Q: What does r2SCAN+rVV10 give for Sr2InI4Br in #140?
A: The volume of the unit cell is 1175 Å³ and the number of formula units Z is 4.

Task: estimate the PET-OMat-S (machine-learned potential) result for MgCu2Zn6 in #12.
Answer: volume of the unit cell 261.5 Å³ and number of atoms in the cell 18

Q: What does hybrid DFT (HSE06) give for Y3Pd2Cu in #123?
A: The volume of the unit cell is 128.9 Å³, the number of atoms in the cell is 6 and the volume per atom is 21.48 Å³.

Q: What does r2SCAN+rVV10 give for Tl2I3Br in Cmcm?
A: The volume of the unit cell is 990.5 Å³ and the number of formula units Z is 4.

Task: estimate the r2SCAN+rVV10 result for OsSbTe in P21/c.
Answer: volume of the unit cell (Z = 4) 266.9 Å³ and volume per atom 22.24 Å³

Q: What does DFT (r2SCAN) give for Tb2S3 (diterbium trisulfide) in #62?
A: The volume of the unit cell (Z = 4) is 435.6 Å³.

Task: estimate the HSE06+D3 result for Au3Sb4P8IF48 in P-1.
Answer: volume of the unit cell (Z = 1) 1069 Å³

Q: What does MACE-MPA-0 (machine-learned potential) give for Zr4NO in I41md?
A: The volume of the unit cell is 393.0 Å³ and the number of formula units Z is 4.

Q: What does MACE-MPA-0 (machine-learned potential) give for BeZnSn2As4 in #121?
A: The volume of the unit cell is 390.6 Å³ and the number of atoms in the cell is 16.

Q: What does DFT (PBEsol) give for Y2ZnSe4 spinel?
A: The volume of the unit cell (Z = 8) is 1461 Å³ and the volume per atom is 26.10 Å³.

Task: estimate the CHGNet 0.3.0 (machine-learned potential) result for Mg3Lu in #221.
Answer: volume of the unit cell 98.44 Å³ and number of atoms in the cell 4

Task: estimate the WC result for Ir (iridium).
Answer: volume of the unit cell 56.57 Å³ and number of atoms in the cell 4

Q: What does DFT (PBE) give for CoPd2NiGe4 in #6?
A: The volume of the unit cell (Z = 1) is 119.6 Å³.

Task: estimate the RPBE result for Li2Pd3B in #212.
Answer: volume of the unit cell 325.4 Å³ and number of atoms in the cell 24

Q: What does PET-MAD-S 1.6 (machine-learned potential) give for antiperovskite Sc3BPb?
A: The volume of the unit cell is 101.9 Å³ and the number of formula units Z is 1.

Q: What does DFT (r2SCAN) give for CsLi3Te2 in #129?
A: The volume of the unit cell (12 atoms) is 349.0 Å³.

Q: What does DFT (r2SCAN) give for Sc2Si in #139?
A: The volume of the unit cell is 244.4 Å³ and the number of atoms in the cell is 12.

Q: What does DFT (r2SCAN) give for CsCaBr3 (cesium calcium tribromide) in #127?
A: The volume of the unit cell is 370.1 Å³ and the number of formula units Z is 2.

Q: What does DFT-LDA give for Au4NCl in #119?
A: The volume of the unit cell (Z = 2) is 210.4 Å³.

Q: What does SevenNet-l3i5 (machine-learned potential) give for VPd in #123?
A: The volume of the unit cell is 28.30 Å³, the number of formula units Z is 1 and the volume per atom is 14.15 Å³.

Task: estimate the MACE-MPA-0 (machine-learned potential) result for CrAl2 in I41/amd.
Answer: volume of the unit cell (24 atoms) 347.0 Å³

Task: estimate the DFT (PBE) result for Hf3SnO8 in #121.
Answer: volume of the unit cell (24 atoms) 274.0 Å³

Task: estimate the hybrid DFT (HSE06) result for Ca4Zr3O10 in #139.
Answer: volume of the unit cell (Z = 2) 477.1 Å³

Q: What does rVV10 give for monoclinic CBr4 in C2/c?
A: The volume of the unit cell is 4626 Å³ and the number of formula units Z is 32.